DFT results

| Compound | Space group | Method | Remark | Result |
|---|---|---|---|---|
| Tb3ZrAs4 | Cmmm | PET-OMat-S (machine-learned potential) | - | cell volume (Z = 2) 378.4 Å³ |
| Zr2ON2 | No. 8 | r²SCAN | - | unit cell volume (Z = 8) 484.8 Å³ |
| LiLa2TaO6 | No. 14 | PET-OMAD-S+D3(BJ) (machine-learned potential) | - | cell volume 254.6 Å³; number of atoms in the cell 20 |
| ZnSbP | No. 160 | PET-OMat-S (machine-learned potential) | - | conventional cell volume (hexagonal axes) 190.4 Å³; number of formula units Z 3; volume per atom 21.15 Å³ |
| Na3Ta2BiO9 | No. 164 | GGA-PBEsol | - | volume of the unit cell (Z = 1) 192.0 Å³ |
| Au2In | No. 227 | DFT-LDA | - | conventional cell volume (Z = 8) 459.9 Å³ |
| Mo12CoPtAl2 | Fm-3 | EAM (force field) | - | conventional cell volume (Z = 4) 1028 Å³ |
| AlB5N6 | No. 189 | GFN1-xTB (tight binding) | - | cell volume (12 atoms) 122.8 Å³; volume per atom 10.23 Å³ |
| SnPb2O4 | No. 1 | vdW-DF3-opt1 | - | conventional cell volume 248.5 Å³; number of formula units Z 2 |
| Na3Ag2 | P4/mmm | PET-OMat-S (machine-learned potential) | - | conventional cell volume (10 atoms) 257.5 Å³ |
| Cu15Cd8InSi8Te8S24 | P1 | r²SCANh | - | volume of the conventional unit cell 1370 Å³; number of atoms in the cell 64; volume per atom 21.41 Å³ |
| BiRuV2O6 | R3 | GGA-PBEsol | not the ground state | cell volume V (hexagonal axes) 327.6 Å³; number of atoms in the cell 30 |
| Hf2Zr2C | No. 164 | GGA-PBEsol | - | volume of the unit cell (5 atoms) 92.79 Å³ |
| fluorite TiO2 | - | GGA-PBEsol | - | volume of the conventional unit cell (Z = 4) 109.0 Å³; volume per atom 9.086 Å³ |
| V4Co4Zn3Cu | No. 107 | SevenNet-0 (machine-learned potential) | - | volume of the unit cell 300.8 Å³; number of atoms in the cell 24 |
| SnSi2 | No. 191 | GFN1-xTB (tight binding) | doubtful: it relaxed to a cell whose proportions differ from the given one's by over 8% | unit cell volume (3 atoms) 51.30 Å³ |